DFT results

AlGeTe3 (P-31m) was studied in r2SCAN+rVV10, where its E_hull equals 0.0 meV/atom, its cohesive energy equals 3.36 eV atom⁻¹, its density equals 5.37 g/cm3 and its formation energy with SOC equals -0.289 eV atom⁻¹.

KSrPSe4 (#11) was studied in r2SCAN+rVV10, where its E_hull equals 0.0 meV/atom, its cohesive energy equals 3.63 eV atom⁻¹ and its density equals 3.86 g/cm3.

Within r2SCAN+U, Ba2CuMgCr2F14 (#15) is found to have an E_hull of 24 meV/atom and a density of 4.69 g/cm3.

CoInTiSe3 (#11) was studied in r2SCAN, where its E_hull equals 94 meV/atom, its cohesive energy equals 4.02 eV atom⁻¹ and its density equals 5.54 g/cm3.

Within r2SCAN, Ag2HfF6 (P21/c) is found to have an E_hull of 74 meV/atom, a cohesive energy of 4.67 eV atom⁻¹, a density of 5.56 g/cm3 and a formation energy with SOC of -2.735 eV atom⁻¹.

Within r2SCAN, NaLiMnSe2 (#156) is found to have an E_hull of 0.0 meV/atom, a cohesive energy of 3.42 eV atom⁻¹ and a density of 3.71 g/cm3.

Within r2SCAN, K3La3PtO8 (#166) is found to have an E_hull of 91 meV/atom, a cohesive energy of 5.24 eV atom⁻¹, a density of 5.20 g/cm3 and a formation energy with SOC of -2.403 eV atom⁻¹.

CsScNpSe5 (#63) was studied in r2SCAN+rVV10, where its E_hull equals 0.0 meV/atom, its cohesive energy equals 4.53 eV atom⁻¹, its density equals 5.88 g/cm3 and its formation energy with SOC equals -1.593 eV atom⁻¹.

Within r2SCAN+rVV10, NSe2 (#1) is found to have an E_hull of 62 meV/atom, a cohesive energy of 3.35 eV atom⁻¹ and a density of 3.40 g/cm3.

CsSbTeO6 (#74) was studied in r2SCAN, where its E_hull equals 0.0 meV/atom, its cohesive energy equals 4.03 eV atom⁻¹, its density equals 5.93 g/cm3 and its formation energy with SOC equals -1.516 eV atom⁻¹.

CH3OSCl (#14) was studied in r2SCAN+rVV10, where its E_hull equals 264 meV/atom, its cohesive energy equals 3.56 eV atom⁻¹ and its density equals 1.79 g/cm3.

TbCuS2 (P21/c) was studied in r2SCAN (remark: 4f levels left out), where its E_hull equals 0.0 meV/atom and its density equals 6.38 g/cm3.